Simulation summary

Sc12Co6In (Im-3) / r2SCAN / volume of the unit cell: 727.3 Å³ / number of atoms in the cell: 38 / volume per atom: 19.14 Å³
U2O2S (P-3m1) / r2SCAN / volume of the unit cell (5 atoms): 88.80 Å³
C16H32CuN14O6 (P-1) / r2SCAN+rVV10 / volume of the unit cell (Z = 1): 600.3 Å³
Pb2CdSeTe2 (I4mm) / PBE / volume of the unit cell (Z = 2): 375.3 Å³
YGa4N5 (C2/m) / MACE-MPA-0 (machine-learned potential) / volume of the unit cell (20 atoms): 221.3 Å³
WC-type VN (P-6m2) / r2SCAN / volume of the unit cell (Z = 1): 16.96 Å³ / volume per atom: 8.480 Å³
K2PbSnCl6 (P4/mmm) / PBEsol / volume of the unit cell: 339.3 Å³ / number of formula units Z: 1 / volume per atom: 33.93 Å³
Cd2SnPbPAs3 (P1) / PBEsol / volume of the unit cell (8 atoms): 223.4 Å³ / volume per atom: 27.92 Å³
TlAl(CO3)2 (R-3) / r2SCAN / volume of the unit cell (hexagonal axes): 364.2 Å³ / number of formula units Z: 3
InHfSbS5 (Cm) / r2SCAN+rVV10 / volume of the unit cell (Z = 2): 391.4 Å³
Ni2CuSn (I-4m2) / PET-OMat-S (machine-learned potential) / volume of the unit cell: 106.8 Å³ / number of formula units Z: 2
MgCdZnPbS4 (I-4) / r2SCAN / volume of the unit cell (Z = 2): 401.2 Å³ / volume per atom: 25.07 Å³